Q: What does DFT (r2SCAN) give for CrAl<sub>2</sub> in P6/mmm?
A: The ρ is 4.342 g/cm^3, the mean nearest-neighbour (NN) spacing is 2.499 Å, the unit-cell edge length a is 4.270 Å, the lattice parameter c is 2.567 Å and the average distance from the Al site to its 3 nearest neighbors is 2.465 Å.

Q: What does DFT (r2SCAN) give for Mn2CoSn in Imm2?
A: The ρ is 7.91 g/cm^3, the decomposition energy (negative if stable) is 142 meV atom⁻¹, the cohesive energy (E<sub>coh</sub>) is 3.64 eV per atom and the density of states at the Fermi level is 0.56 per eV per atom.

Q: What does DFT (r2SCAN) give for eta-W<sub>3</sub>Ni<sub>3</sub>C?
A: The ρ is 14.75 g/cm^3, the decomposition energy (negative if stable) is 74 meV atom⁻¹, the cohesive energy (E<sub>coh</sub>) is 6.51 eV per atom and the density of states at the Fermi level is 0.85 per eV per atom.

Q: What does DFT (r2SCAN) give for Cs<sub>4</sub>SnGe<sub>8</sub> in Pmn2<sub>1</sub>?
A: The ρ is 4.16 g/cm^3, the decomposition energy (negative if stable) is 5 meV atom⁻¹ and the cohesive energy (E<sub>coh</sub>) is 3.06 eV per atom.

Q: What does r2SCAN+rVV10 give for GeAsSe in Pnna?
A: The ρ is 4.88 g/cm^3, the decomposition energy (negative if stable) is -23 meV atom⁻¹ and the cohesive energy (E<sub>coh</sub>) is 3.48 eV per atom.
In experiments on it, the density is 5.03 g/cm³ (X-ray density, X-ray diffraction).

Q: What does DFT (r2SCAN) give for MgSc<sub>2</sub>GaTiN<sub>5</sub> in P3m1?
A: The ρ is 4.46 g/cm^3, the decomposition energy (negative if stable) is 88 meV atom⁻¹ and the cohesive energy (E<sub>coh</sub>) is 5.66 eV per atom.

Task: estimate the r2SCAN+rVV10 result for non-crystalline As<sub>0.41</sub>Se<sub>0.59</sub> (remark: a learned potential made the glass).
Answer: mass density 4.46 g/cm^3

Q: What does DFT (r2SCAN) give for TaW<sub>4</sub>C<sub>5</sub> in Amm2?
A: The ρ is 15.28 g/cm^3, the decomposition energy (negative if stable) is 95 meV atom⁻¹, the cohesive energy (E<sub>coh</sub>) is 7.97 eV per atom and the density of states at the Fermi level is 0.29 per eV per atom.